Computed values

Formula, Space group, Method, Remark, Result
SnZn2Cs4GeTe8, #22, r²SCAN+rVV10, -, "κph,a (300 K, r2SCAN BTE) 0.71 W/m·K; κL along b at room temperature (r2SCAN, phonon BTE) 0.30 W/m·K; κL,c(300 K) from DFT (r2SCAN) + phonon BTE 0.29 W/m·K; r2SCAN BTE mean free path Λ50 at 50% thermal conductivity accumulation at room temperature 7.3 nm; directionally averaged lattice thermal conductivity κl at room temperature for a monoisotopic composition (Peierls–Boltzmann equation, r2SCAN) 0.44 W/m·K; fractional four-phonon contribution to the inverse lifetime of heat-carrying phonons at room temperature from Boltzmann transport theory at the r2SCAN level 14.6 %"
InPbS2Cl, #11, r²SCAN+rVV10, -, convex hull distance ΔE_hull 99 meV/atom; E_coh 3.52 eV/atom; ρ 5.22 g/cm³; SOC-corrected formation energy -0.834 eV/atom
Rb2KAu3Bi2, R-3m, r²SCAN+rVV10, -, convex hull distance ΔE_hull 25 meV/atom; E_coh 2.78 eV/atom; ρ 7.80 g/cm³; SOC-corrected formation energy -0.357 eV/atom
Ag5NiMg6, #71, r2SCAN, -, V/N 17 A^3/atom
GaAlN2, Pna21, "the study of doping limits (r²SCAN, against HSE06's band edges)", -, "p-type doping limit relative to the valence band maximum 0.28 eV; n-type Fermi-level pinning position below the conduction band edge -0.41 eV; max(n-type doping limit below CBM, p-type doping limit above VBM) 0.28 eV"
Rb2Ga2P2S9, Pmn21, r²SCAN and r²SCAN+rVV10, -, static εr 6
IrPdBa2O6, #12, r2SCAN, -, convex hull distance ΔE_hull 72 meV/atom; E_coh 4.93 eV/atom; ρ 7.41 g/cm³; SOC-corrected formation energy -1.709 eV/atom
2D heterostructure MoS2/MoSi2N4, -, r²SCAN+rVV10 with HSE06 band edges, this method failed a lab check: barrier for holes, hole barrier from the bottom layer into the top layer 0.245 eV
Y4PdPS2, P2/m, r2SCAN, -, average Bader volume of Y 15.4 Å3; average Bader volume of Pd 31.4 Å3; average Bader volume of P 30.4 Å3; average Bader volume of S 27.9 Å3
Ga2AlInAs4, #38, HSE06, -, mean Ga–neighbor distance (4 nearest neighbors) 2.478 angstrom
La6CBi2, #225, r²SCAN+rVV10, -, reflectance at 450 nm 45 %; reflectance at 550 nm 28 %; reflectance at 633 nm 40 %; reflectance at 650 nm 40 %
RbZn4AsP2, P4/mmm, r2SCAN, -, average Bader volume of Rb 28.1 Å3; average Bader volume of Zn 14.2 Å3; average Bader volume of As 24.9 Å3; average Bader volume of P 30.3 Å3